Calculated properties

1. NbVFe$_2$ in P4/mmm, tetragonal: r²SCAN principal EFG component V$_{zz}$ at the Nb site 0.31 ×10²¹ V/m², asymmetry parameter η of the Nb EFG tensor 0.00, magnitude of the Nb quadrupole coupling constant 2.38 MHz, Nb NQR frequency ν$_{NQR}$ (highest line) 0.396 MHz, principal EFG component V$_{zz}$ at the V site -0.06 ×10²¹ V/m², asymmetry parameter η of the V EFG tensor 0.00
2. Cs5AgF6 in C2/m: r²SCAN principal EFG component V$_{zz}$ at the Ag site -14.0 ×10²¹ V/m², asymmetry parameter η of the Ag EFG tensor 0.04
3. Ti$_5$NbZn$_6$ in Immm, orthorhombic: r²SCAN principal EFG component V$_{zz}$ at the Nb site 4.38 ×10²¹ V/m², asymmetry parameter η of the Nb EFG tensor 0.50, magnitude of the Nb quadrupole coupling constant 33.9 MHz, Nb NQR frequency ν$_{NQR}$ (highest line) 5.54 MHz
4. C$_6$H$_{12}$N$_2$S$_4$ in C2/m, monoclinic: r2SCAN+rVV10 principal EFG component V$_{zz}$ at the N site -7.43 ×10²¹ V/m², asymmetry parameter η of the N EFG tensor 0.91, magnitude of the N quadrupole coupling constant 3.67 MHz, N NQR frequency ν$_{NQR}$ (highest line) 3.59 MHz
5. AgSnGeTe$_3$ in P2$_1$/m, monoclinic: r2SCAN+rVV10 principal EFG component V$_{zz}$ at the Ag site -3.94 ×10²¹ V/m², asymmetry parameter η of the Ag EFG tensor 0.40, principal EFG component V$_{zz}$ at the Sn site 5.73 ×10²¹ V/m², asymmetry parameter η of the Sn EFG tensor 0.42, principal EFG component V$_{zz}$ at the Ge site 0.94 ×10²¹ V/m², asymmetry parameter η of the Ge EFG tensor 0.87
6. YIr$_3$B$_4$ in P6$_3$/m, hexagonal: r²SCAN principal EFG component V$_{zz}$ at the Y site 0.42 ×10²¹ V/m², asymmetry parameter η of the Y EFG tensor 0.00
7. K$_2$LiGeBr$_5$ in Cmc2$_1$, orthorhombic: r2SCAN+rVV10 principal EFG component V$_{zz}$ at the Li site 0.115 ×10²¹ V/m², asymmetry parameter η of the Li EFG tensor 0.30, magnitude of the Li quadrupole coupling constant 0.111 MHz, Li NQR frequency ν$_{NQR}$ (highest line) 0.056 MHz, principal EFG component V$_{zz}$ at the Ge site -4.55 ×10²¹ V/m², asymmetry parameter η of the Ge EFG tensor 0.26
8. LaAgSbF in P4/nmm, tetragonal: r²SCAN principal EFG component V$_{zz}$ at the La site 8.81 ×10²¹ V/m², asymmetry parameter η of the La EFG tensor 0.00, magnitude of the La quadrupole coupling constant 43.9 MHz, La NQR frequency ν$_{NQR}$ (highest line) 9.40 MHz, principal EFG component V$_{zz}$ at the Ag site -1.19 ×10²¹ V/m², asymmetry parameter η of the Ag EFG tensor 0.00
9. Sr3(AsO4)2 in P21/c: r²SCAN principal EFG component V$_{zz}$ at the As site -1.46 ×10²¹ V/m², asymmetry parameter η of the As EFG tensor 0.94, magnitude of the As quadrupole coupling constant 11.0 MHz, As NQR frequency ν$_{NQR}$ (highest line) 6.24 MHz
10. FeCoNi2 in I4/mmm: r²SCAN principal EFG component V$_{zz}$ at the Fe site 0.24 ×10²¹ V/m², asymmetry parameter η of the Fe EFG tensor 0.00, principal EFG component V$_{zz}$ at the Co site -2.50 ×10²¹ V/m², asymmetry parameter η of the Co EFG tensor 0.00, magnitude of the Co quadrupole coupling constant 25.4 MHz, Co NQR frequency ν$_{NQR}$ (highest line) 5.45 MHz
11. RaSrBiCmO6 in P-1: r²SCAN principal EFG component V$_{zz}$ at the Ra site 7.82 ×10²¹ V/m², asymmetry parameter η of the Ra EFG tensor 0.52, principal EFG component V$_{zz}$ at the Sr site -7.76 ×10²¹ V/m², asymmetry parameter η of the Sr EFG tensor 0.38, magnitude of the Sr quadrupole coupling constant 57.3 MHz, Sr NQR frequency ν$_{NQR}$ (highest line) 9.43 MHz
12. La$_2$MnRh$_3$Sb$_4$ in P-4m2, tetragonal: r²SCAN principal EFG component V$_{zz}$ at the La site 2.19 ×10²¹ V/m², asymmetry parameter η of the La EFG tensor 0.71, magnitude of the La quadrupole coupling constant 10.9 MHz, La NQR frequency ν$_{NQR}$ (highest line) 2.21 MHz, principal EFG component V$_{zz}$ at the Mn site -0.21 ×10²¹ V/m², asymmetry parameter η of the Mn EFG tensor 0.00
13. C$_{16}$H$_{28}$N$_{10}$NiO$_{10}$ in P-1, triclinic: r2SCAN+rVV10 principal EFG component V$_{zz}$ at the Ni site -4.44 ×10²¹ V/m², asymmetry parameter η of the Ni EFG tensor 0.29, magnitude of the Ni quadrupole coupling constant 17.4 MHz, Ni NQR frequency ν$_{NQR}$ (highest line) 8.81 MHz
14. BaPt$_4$Bi$_{12}$ in Im-3, cubic: r2SCAN+rVV10 principal EFG component V$_{zz}$ at the Ba site 0.00 ×10²¹ V/m², principal EFG component V$_{zz}$ at the Bi site 10.2 ×10²¹ V/m², asymmetry parameter η of the Bi EFG tensor 0.55, magnitude of the Bi quadrupole coupling constant 105 MHz, Bi NQR frequency ν$_{NQR}$ (highest line) 17.0 MHz
15. KSn$_2$Se$_4$ in Cm, monoclinic: r2SCAN+rVV10 principal EFG component V$_{zz}$ at the K site -1.78 ×10²¹ V/m², asymmetry parameter η of the K EFG tensor 0.83, magnitude of the K quadrupole coupling constant 2.60 MHz, K NQR frequency ν$_{NQR}$ (highest line) 1.44 MHz
16. NiIrSn2 in Pmma: r²SCAN principal EFG component V$_{zz}$ at the Ni site -2.54 ×10²¹ V/m², asymmetry parameter η of the Ni EFG tensor 0.08, magnitude of the Ni quadrupole coupling constant 9.94 MHz, Ni NQR frequency ν$_{NQR}$ (highest line) 4.97 MHz
17. Ga$_2$Te$_2$Se in Cc, monoclinic: r2SCAN+rVV10 principal EFG component V$_{zz}$ at the Se site -33.3 ×10²¹ V/m², asymmetry parameter η of the Se EFG tensor 0.44
18. LiCa$_2$Pt$_4$Si$_3$ in P-4m2, tetragonal: r²SCAN principal EFG component V$_{zz}$ at the Li site 0.08 ×10²¹ V/m², asymmetry parameter η of the Li EFG tensor 0.00, magnitude of the Li quadrupole coupling constant 0.082 MHz, Li NQR frequency ν$_{NQR}$ (highest line) 0.041 MHz, principal EFG component V$_{zz}$ at the Ca site -1.07 ×10²¹ V/m², asymmetry parameter η of the Ca EFG tensor 0.95
19. Ba$_3$Ag$_3$Zn in C2/m, monoclinic: r²SCAN principal EFG component V$_{zz}$ at the Zn site 4.95 ×10²¹ V/m², asymmetry parameter η of the Zn EFG tensor 0.05, magnitude of the Zn quadrupole coupling constant 14.6 MHz, Zn NQR frequency ν$_{NQR}$ (highest line) 4.38 MHz
20. CuZn$_2$AlSe$_4$ in I-42m, tetragonal: r²SCAN principal EFG component V$_{zz}$ at the Cu site 1.03 ×10²¹ V/m², asymmetry parameter η of the Cu EFG tensor 0.00, magnitude of the Cu quadrupole coupling constant 5.47 MHz, Cu NQR frequency ν$_{NQR}$ (highest line) 2.74 MHz, principal EFG component V$_{zz}$ at the Zn site -0.21 ×10²¹ V/m², asymmetry parameter η of the Zn EFG tensor 0.00
21. VNiB in Cmcm, orthorhombic: r²SCAN principal EFG component V$_{zz}$ at the V site 0.77 ×10²¹ V/m², asymmetry parameter η of the V EFG tensor 0.82, magnitude of the V quadrupole coupling constant 0.964 MHz, V NQR frequency ν$_{NQR}$ (highest line) 0.192 MHz, principal EFG component V$_{zz}$ at the Ni site 1.34 ×10²¹ V/m², asymmetry parameter η of the Ni EFG tensor 0.02
22. TaNi5Zn2 in I4/mmm: r²SCAN principal EFG component V$_{zz}$ at the Ta site -1.69 ×10²¹ V/m², asymmetry parameter η of the Ta EFG tensor 0.00, magnitude of the Ta quadrupole coupling constant 130 MHz, Ta NQR frequency ν$_{NQR}$ (highest line) 27.8 MHz, principal EFG component V$_{zz}$ at the Zn site -1.93 ×10²¹ V/m², asymmetry parameter η of the Zn EFG tensor 0.00
23. BiCrSe3 in P21/m: r2SCAN+rVV10 principal EFG component V$_{zz}$ at the Bi site -10.6 ×10²¹ V/m², asymmetry parameter η of the Bi EFG tensor 0.44, magnitude of the Bi quadrupole coupling constant 109 MHz, Bi NQR frequency ν$_{NQR}$ (highest line) 17.8 MHz, principal EFG component V$_{zz}$ at the Cr site 0.69 ×10²¹ V/m², asymmetry parameter η of the Cr EFG tensor 0.81
24. GdY$_2$SbO$_7$ in Cmcm, orthorhombic: r²SCAN principal EFG component V$_{zz}$ at the Sb site 13.5 ×10²¹ V/m², asymmetry parameter η of the Sb EFG tensor 0.29, magnitude of the Sb quadrupole coupling constant 177 MHz, Sb NQR frequency ν$_{NQR}$ (highest line) 52.2 MHz